AgCu₂In₅ [#8] by SOGGA (remark: doubtful: it includes the strain energy of another functional's geometry) → formation energy 0.05 eV atom⁻¹
NiAuSb [#216] by r2SCAN meta-GGA → bulk modulus K 122 GPa
Ti₂TlC MAX phase(0001), terminated by a half-occupied layer of Tl over Ti by r2SCAN meta-GGA → out-of-plane displacement of outer thallium atoms (positive away from the slab centre) 0.02 angstrom
BaYGaS4 [P21/m] by r²SCAN+rVV10 → electron density-of-states effective mass 0.67 m₀, 300 K effective density of conduction-band states N_C 1.4e+19 cm⁻³, energy offset of the second conduction band from the first 1.05 eV, effective mass of a hole (m*_h) 0.86 m₀, hole DOS effective mass 1.6 m₀, effective valence band density of states (300 K) 5.3e+19 cm⁻³
Ag3ZnAl2 [Imma] by r2SCAN meta-GGA → bare Drude plasma energy 7.03 eV, unscreened plasma energy (minimum over polarisation directions) 6.45 eV, ħω of the lowest plasmon 11.17 eV, localised surface plasmon Q factor (−ε_1/ε_2) for 633 nm light 1.1, solar absorptance α_s (opaque) 22 %, visible light transmittance of a 10 nm film 22 %
Li₄Bi₂O₅ [#2] by HSE06 hybrid DFT → theoretical E_g (direct) 3.59 eV, theoretical SOC-corrected band gap 3.47 eV, theoretical minimum direct band gap with spin-orbit coupling 3.49 eV
α-quartz SiO2 [P3221], interstitial O by PBE0 → transition level ε(0/+) measured from the VBM 1.51 eV, transition level ε(-/0) measured from the VBM 4.53 eV, transition level ε(2-/-) measured from the VBM 4.95 eV
SrGaAlSe4 [P4/nbm], at 300 K by r²SCAN+rVV10 → lattice thermal conductivity along the a axis 2.0 W m⁻¹ K⁻¹, b-axis lattice thermal conductivity 2.0 W m⁻¹ K⁻¹, c-axis lattice thermal conductivity 4.5 W m⁻¹ K⁻¹
Lu3Al [Pm-3m] by r2SCAN meta-GGA → D(E) averaged from about 0.2 eV below to about 0.2 eV above E_F 0.824 states/eV per atom, average band velocity magnitude at E_F 4.175 10⁵ m/s, arithmetic mean of the Voigt and Reuss shear moduli 43.10 GPa, VRH Young's modulus 103.7 GPa, elastic tensor component C11 105.0 GPa, elastic tensor component C12 34.94 GPa
BaCaGa4O8 [Imm2], La on Ca's site by r²SCAN with HSE06 band edges → transition level ε(0/+) measured from the VBM 4.89 eV, transition level ε(0/+) measured down from the CBM 0.04 eV
Sr₃Ga₂O₆ [#139], point defect V_{Sr}, Wyckoff position 4e at (0, 0, 0.18) by r²SCAN with HSE06 band edges (remark: further charges may be stable) → zero-phonon line for electron capture in charge state -1 2.03 eV, lattice relaxation energy for electron capture by the -1 charge state 0.85 eV, ⟨ħω⟩ (e⁻ capture, initial q = -1) 51 meV, lower-bound Huang-Rhys factor for capture of an electron by the defect with charge -1 16.5, classical energy barrier to non-radiative electron capture by the defect in charge state -1 0.41 eV, E_em (radiative e⁻ capture, initial charge -1) 1.18 eV
LaAg₂Al₁₀ [#69] by r2SCAN meta-GGA → real part of the dielectric function at 633 nm -26, ε″(633 nm) 27